Computed values

| compound | symmetry | case | method | result |
|---|---|---|---|---|
| GaAlO₃ | Pna2₁, #33 | at T = 300 K | r2SCAN meta-GGA | cubic force at classical thermal amplitudes (% of harmonic) 13; percentage share of four-phonon interactions in the scattering of heat-conducting phonons 10; tunnelling contribution as a percentage of thermal conductivity 17 |
| Mn3InC | Pm-3m | - | r2SCAN meta-GGA | mean Mn Bader volume 11.9 Å³; mean In Bader volume 21.2 Å³; mean C Bader volume 11.3 Å³ |
| Y₆Au₅Ga | Immm, #71 | - | r2SCAN meta-GGA | formation enthalpy -0.87 eV atom⁻¹ |
| Sr₃PtGa₁₀O₂₀ | C2/m, #12 | - | r2SCAN meta-GGA | energy above the convex hull 0.0 meV atom⁻¹; cohesive energy 5.04 eV atom⁻¹; ρ 5.55 g/cm³; SOC-corrected formation energy -2.208 eV atom⁻¹ |
| HfSiGe₂O₈ | Cmmm, #65 | - | r2SCAN meta-GGA | ρ 6.838 g/cm³; average nearest-neighbor distance ⟨dNN⟩ 1.861 Å; lattice parameter a 6.208 Å; b lattice parameter 6.395 Å; unit-cell edge length c 5.870 Å; average distance from the Si site to its 6 nearest neighbors 1.813 Å |
| PdIn | P6/mmm, #191 | - | r2SCAN+rVV10, from the Fermi surface | average unscreened plasma frequency 5.57 eV |
| Ba₂CuReO₆ | R3̄m, #166 | - | r2SCAN meta-GGA | electric field gradient Vzz at Cu 5.40 ×10²¹ V/m²; Cu-site field-gradient asymmetry parameter 0.00; magnitude of CQ(Cu) 28.7 MHz; highest Cu NQR frequency 14.4 MHz |
| Ge2Te3 | P-31m | - | rev-vdW-DF2 | ρ 5.94 g/cm³; decomposition energy ΔEd (compound minus competing phases) 52 meV atom⁻¹; D(EF) 0.44 per eV per atom |
| SrIn₂Sn | P2₁/m, #11 | - | r2SCAN meta-GGA | elastic stiffness C46 -6.2 GPa |
| Zn₃In₂O₄ | R3̄m, #166 | - | r2SCAN meta-GGA | formation enthalpy -1.20 eV atom⁻¹ |
| Zr₂MnRu₅B₂ | P4/mbm, #127 | - | r2SCAN meta-GGA | volume 13.3 Å³/atom |
| CrBr3 | R-3 | at 600 K | r2SCAN+U+rVV10 | median group velocity of heat-carrying phonons along the direction of highest thermal conductivity 1.5 km/s; median lifetime of phonons carrying heat along the best-conducting direction 6.0 ps |
| thulium tantalate(0 0 1) surface | P2/c, #13 | terminated by half a layer of O over half a layer of O and O | r2SCAN meta-GGA | Δz of surface O (positive away from the slab center) -0.33 Å |
| RbEuZnSe₃ | Cmcm, #63 | - | r2SCAN+rVV10 | largest on-site spin moment (sphere-integrated) 6.42 Bohr magnetons; energy by which the best altermagnetic configuration is favored over the best non-altermagnetic one -9.7 meV per magnetic atom |
| NbSiSb(1 0 0) surface | P4/nmm, #129 | 5.4 Å slab | AM05 | D(E) averaged from about 0.2 eV below to about 0.2 eV above EF 0.838 states/eV per atom |
| antimony trisulfide | P1̄, #2 | Sb on the S site, 2i site, fractional coordinates 0.28, 0.43, 0.61, growth regime where this defect forms most readily | r2SCAN+rVV10 with HSE06 band edges | E_form at the VBM (q = +3) -1.00 eV; E_form at the VBM (q = +2) -0.23 eV; E_form at the VBM (q = +1) -0.14 eV; E_form at the VBM (q = 0) 1.11 eV; E_form at the VBM (q = -1) 2.40 eV |
| CaMo3O(PO4)3 | P21/m | - | r2SCAN+U | Nv at room temperature 3e+20 cm⁻³; splitting between the top valence band and the next same-spin band 0.88 eV; energy separation between the spin-up and spin-down valence-band maxima 0.37 eV |
| Sr₂CaTi₃O₉ | P1, #1 | - | r2SCAN meta-GGA | energy above the convex hull 12 meV atom⁻¹; cohesive energy 6.46 eV atom⁻¹; ρ 4.75 g/cm³ |
| WO₂(TeO₃) | Cc, #9 | - | r2SCAN meta-GGA | elastic stiffness C11 59.5 GPa; elastic stiffness C12 22.9 GPa; elastic stiffness C13 50.7 GPa; elastic stiffness C22 112 GPa; elastic stiffness C23 11.3 GPa; elastic stiffness C33 154 GPa |
| FeRh2Ir5 | I4/mmm | - | r2SCAN meta-GGA | Fe-site field-gradient asymmetry parameter 1 |
| ZnMnSnSe₄ | Imma, #74 | - | r2SCAN meta-GGA | ⟨q_Bader⟩(Zn) 0.84 e; ⟨q_Bader⟩(Mn) 1.20 e; ⟨q_Bader⟩(Sn) 1.35 e; ⟨q_Bader⟩(Se) -0.85 e |
| LaAu2Al2 | I4/mmm | - | r2SCAN meta-GGA | N_5d(EF) of La in states/(eV·La atom) 0.81; N_4f(EF) of La in states/(eV·La atom) 0.090; N_5d(EF) of Au in states/(eV·Au atom) 0.094; N_3p(EF) of Al in states/(eV·Al atom) 0.42 |
| ordered ScMg₁.₅Zn₁.₅ | Pm, #6 | - | r2SCAN meta-GGA | abs. cross section per particle volume (small sphere in water, 400–700 nm) 19 μm²/μm³; abs. cross section per particle volume (small sphere in water, 700–1350 nm) 5.3 μm²/μm³ |
| RbBiO3 | Cmcm | - | HSE06 hybrid DFT | theoretical Eg (direct) 2.01 eV; ρ 7.05 g/cm³; decomposition energy ΔEd (compound minus competing phases) 61 meV atom⁻¹ |